Simulation summary

Q: What does r2SCAN+U give for orthorhombic Mg₂CoV₂O₈ (space group Cmce)?
A: The lattice vibrational entropy at 50 K is 6 J/(mol K), the lattice vibrational entropy at 100 K is 39 J/(mol K), the lattice vibrational entropy at 200 K is 129 J/(mol K), the lattice vibrational entropy at 298 K is 213 J/(mol K), the lattice vibrational entropy at 600 K is 400 J/(mol K) and the lattice vibrational entropy at 1000 K is 556 J/(mol K).

Task: estimate the r2SCAN result for Ru5Si3 (space group Pbam).
Answer: lattice vibrational entropy at 50 K 13.6 J/(mol K), lattice vibrational entropy at 100 K 56.8 J/(mol K), lattice vibrational entropy at 200 K 147.2 J/(mol K), lattice vibrational entropy at 298 K 214.4 J/(mol K), lattice vibrational entropy at 600 K 345.6 J/(mol K) and lattice vibrational entropy at 1000 K 446.4 J/(mol K)

Q: What does r2SCAN give for MgGeN2 (space group Cm)?
A: The lattice vibrational entropy at 50 K is 1.6 J/(mol K), the lattice vibrational entropy at 100 K is 9.6 J/(mol K), the lattice vibrational entropy at 200 K is 33.2 J/(mol K), the lattice vibrational entropy at 298 K is 56.8 J/(mol K), the lattice vibrational entropy at 600 K is 112.8 J/(mol K) and the lattice vibrational entropy at 1000 K is 160.4 J/(mol K).

Q: What does r2SCAN+U give for monoclinic AgMnO₂ (space group C2/m)?
A: The lattice vibrational entropy at 50 K is 9.2 J/(mol K), the lattice vibrational entropy at 100 K is 27.6 J/(mol K), the lattice vibrational entropy at 200 K is 62.8 J/(mol K), the lattice vibrational entropy at 298 K is 92.0 J/(mol K), the lattice vibrational entropy at 600 K is 153.6 J/(mol K) and the lattice vibrational entropy at 1000 K is 202.4 J/(mol K).

Task: estimate the r2SCAN result for melilite-type Y₂Be₂GeO₇.
Answer: lattice vibrational entropy at 50 K 7 J/(mol K), lattice vibrational entropy at 100 K 37 J/(mol K), lattice vibrational entropy at 200 K 114 J/(mol K), lattice vibrational entropy at 298 K 185 J/(mol K), lattice vibrational entropy at 600 K 352 J/(mol K) and lattice vibrational entropy at 1000 K 493 J/(mol K)

Task: estimate the r2SCAN result for orthorhombic CsB₃H₈ (space group Cmcm).
Answer: lattice vibrational entropy at 50 K 30 J/(mol K), lattice vibrational entropy at 100 K 67 J/(mol K), lattice vibrational entropy at 200 K 121 J/(mol K), lattice vibrational entropy at 298 K 163 J/(mol K), lattice vibrational entropy at 600 K 271 J/(mol K) and lattice vibrational entropy at 1000 K 380 J/(mol K)

Task: estimate the r2SCAN result for Li3GaN2 (space group Ia-3).
Answer: lattice vibrational entropy at 50 K 1.8 J/(mol K), lattice vibrational entropy at 100 K 11.4 J/(mol K), lattice vibrational entropy at 200 K 45.6 J/(mol K), lattice vibrational entropy at 298 K 81.6 J/(mol K), lattice vibrational entropy at 600 K 168.0 J/(mol K) and lattice vibrational entropy at 1000 K 240.0 J/(mol K)

Q: What does r2SCAN give for Pr4O4(PO4)Cl (space group Pmn21)?
A: The lattice vibrational entropy at 50 K is 36 J/(mol K), the lattice vibrational entropy at 100 K is 104 J/(mol K), the lattice vibrational entropy at 200 K is 228 J/(mol K), the lattice vibrational entropy at 298 K is 328 J/(mol K), the lattice vibrational entropy at 600 K is 536 J/(mol K) and the lattice vibrational entropy at 1000 K is 706 J/(mol K).

Task: estimate the r2SCAN+rVV10 result for rhombohedral Ba₄ZrSe₆ (space group R-3c).
Answer: lattice vibrational entropy at 50 K 75 J/(mol K), lattice vibrational entropy at 100 K 198 J/(mol K), lattice vibrational entropy at 200 K 365 J/(mol K), lattice vibrational entropy at 298 K 471 J/(mol K), lattice vibrational entropy at 600 K 660 J/(mol K) and lattice vibrational entropy at 1000 K 800 J/(mol K)

Q: What does r2SCAN+U give for β1-K₂UF₆?
A: The lattice vibrational entropy at 50 K is 21.6 J/(mol K), the lattice vibrational entropy at 100 K is 74.7 J/(mol K), the lattice vibrational entropy at 200 K is 176.4 J/(mol K), the lattice vibrational entropy at 298 K is 252.9 J/(mol K), the lattice vibrational entropy at 600 K is 400.5 J/(mol K) and the lattice vibrational entropy at 1000 K is 513.0 J/(mol K).

Q: What does r2SCAN+U give for monoclinic AgMgNiF₆ (space group C2/c)?
A: The lattice vibrational entropy at 50 K is 15.3 J/(mol K), the lattice vibrational entropy at 100 K is 54.9 J/(mol K), the lattice vibrational entropy at 200 K is 141.3 J/(mol K), the lattice vibrational entropy at 298 K is 211.5 J/(mol K), the lattice vibrational entropy at 600 K is 354.6 J/(mol K) and the lattice vibrational entropy at 1000 K is 466.2 J/(mol K).

Task: estimate the r2SCAN result for tetragonal Ti₂Si (space group I4/mcm).
Answer: lattice vibrational entropy at 50 K 1.5 J/(mol K), lattice vibrational entropy at 100 K 12.0 J/(mol K), lattice vibrational entropy at 200 K 40.8 J/(mol K), lattice vibrational entropy at 298 K 64.8 J/(mol K), lattice vibrational entropy at 600 K 113.1 J/(mol K) and lattice vibrational entropy at 1000 K 150.6 J/(mol K)

Q: What does r2SCAN give for monoclinic LiInW₂O₈ (space group C2/c)?
A: The lattice vibrational entropy at 50 K is 16 J/(mol K), the lattice vibrational entropy at 100 K is 56 J/(mol K), the lattice vibrational entropy at 200 K is 148 J/(mol K), the lattice vibrational entropy at 298 K is 227 J/(mol K), the lattice vibrational entropy at 600 K is 401 J/(mol K) and the lattice vibrational entropy at 1000 K is 545 J/(mol K).

Task: estimate the r2SCAN+U result for rhombohedral ZnMnSn₂O₆ (space group R3).
Answer: lattice vibrational entropy at 50 K 12 J/(mol K), lattice vibrational entropy at 100 K 48 J/(mol K), lattice vibrational entropy at 200 K 129 J/(mol K), lattice vibrational entropy at 298 K 199 J/(mol K), lattice vibrational entropy at 600 K 351 J/(mol K) and lattice vibrational entropy at 1000 K 473 J/(mol K)

Task: estimate the r2SCAN+rVV10 result for monoclinic BaAg₂SiSe₂S₂ (space group C2).
Answer: lattice vibrational entropy at 50 K 60.8 J/(mol K), lattice vibrational entropy at 100 K 135.2 J/(mol K), lattice vibrational entropy at 200 K 240.8 J/(mol K), lattice vibrational entropy at 298 K 312.0 J/(mol K), lattice vibrational entropy at 600 K 444.8 J/(mol K) and lattice vibrational entropy at 1000 K 545.6 J/(mol K)

Q: What does r2SCAN+rVV10 give for δ-GaSe?
A: The lattice vibrational entropy at 50 K is 9.8 J/(mol K), the lattice vibrational entropy at 100 K is 26.2 J/(mol K), the lattice vibrational entropy at 200 K is 52.8 J/(mol K), the lattice vibrational entropy at 298 K is 71.0 J/(mol K), the lattice vibrational entropy at 600 K is 104.8 J/(mol K) and the lattice vibrational entropy at 1000 K is 130.0 J/(mol K).
Measurements on GaSe (phase not stated) find a standard entropy of 70.29 J/(mol K) (298 K).

Task: estimate the r2SCAN result for orthorhombic SrSc₂S₄ (space group Pnma).
Answer: lattice vibrational entropy at 50 K 12.6 J/(mol K), lattice vibrational entropy at 100 K 53.2 J/(mol K), lattice vibrational entropy at 200 K 135.8 J/(mol K), lattice vibrational entropy at 298 K 196.0 J/(mol K), lattice vibrational entropy at 600 K 312.2 J/(mol K) and lattice vibrational entropy at 1000 K 400.4 J/(mol K)

Task: estimate the r2SCAN result for Hf3O3N2 (space group Cm).
Answer: lattice vibrational entropy at 50 K 11.2 J/(mol K), lattice vibrational entropy at 100 K 41.6 J/(mol K), lattice vibrational entropy at 200 K 104.8 J/(mol K), lattice vibrational entropy at 298 K 159.2 J/(mol K), lattice vibrational entropy at 600 K 277.6 J/(mol K) and lattice vibrational entropy at 1000 K 374.4 J/(mol K)

Q: What does r2SCAN give for cubic Ba₂ScAsO₆ (space group Fm-3m)?
A: The lattice vibrational entropy at 50 K is 11 J/(mol K), the lattice vibrational entropy at 100 K is 46 J/(mol K), the lattice vibrational entropy at 200 K is 130 J/(mol K), the lattice vibrational entropy at 298 K is 203 J/(mol K), the lattice vibrational entropy at 600 K is 357 J/(mol K) and the lattice vibrational entropy at 1000 K is 479 J/(mol K).

Task: estimate the r2SCAN result for C14 NbCo₂ (space group P6₃/mmc).
Answer: lattice vibrational entropy at 50 K 7.2 J/(mol K), lattice vibrational entropy at 100 K 29.1 J/(mol K), lattice vibrational entropy at 200 K 68.1 J/(mol K), lattice vibrational entropy at 298 K 95.1 J/(mol K), lattice vibrational entropy at 600 K 145.5 J/(mol K) and lattice vibrational entropy at 1000 K 183.3 J/(mol K)
In the lab, NbCo2 (Fd-3m) shows a standard entropy of 22 cal/(mol K) (298 K).

Q: What does r2SCAN+U give for MnAlO3 (space group P-1)?
A: The lattice vibrational entropy at 50 K is 1.5 J/(mol K), the lattice vibrational entropy at 100 K is 9.0 J/(mol K), the lattice vibrational entropy at 200 K is 37.5 J/(mol K), the lattice vibrational entropy at 298 K is 67.0 J/(mol K), the lattice vibrational entropy at 600 K is 138.5 J/(mol K) and the lattice vibrational entropy at 1000 K is 198.0 J/(mol K).

Task: estimate the r2SCAN+rVV10 result for cubic Y₂MnSe₄ (space group Fd-3m).
Answer: lattice vibrational entropy at 50 K 33.6 J/(mol K), lattice vibrational entropy at 100 K 98.7 J/(mol K), lattice vibrational entropy at 200 K 198.1 J/(mol K), lattice vibrational entropy at 298 K 263.2 J/(mol K), lattice vibrational entropy at 600 K 382.9 J/(mol K) and lattice vibrational entropy at 1000 K 471.1 J/(mol K)

Task: estimate the r2SCAN+rVV10 result for monoclinic Cs₃AlTe₃ (space group P2₁/c).
Answer: lattice vibrational entropy at 50 K 100.8 J/(mol K), lattice vibrational entropy at 100 K 191.1 J/(mol K), lattice vibrational entropy at 200 K 298.9 J/(mol K), lattice vibrational entropy at 298 K 365.4 J/(mol K), lattice vibrational entropy at 600 K 485.8 J/(mol K) and lattice vibrational entropy at 1000 K 574.7 J/(mol K)

Task: estimate the r2SCAN result for triclinic MgSnF₄ (space group P-1).
Answer: lattice vibrational entropy at 50 K 15.6 J/(mol K), lattice vibrational entropy at 100 K 46.8 J/(mol K), lattice vibrational entropy at 200 K 108.6 J/(mol K), lattice vibrational entropy at 298 K 157.2 J/(mol K), lattice vibrational entropy at 600 K 253.2 J/(mol K) and lattice vibrational entropy at 1000 K 328.2 J/(mol K)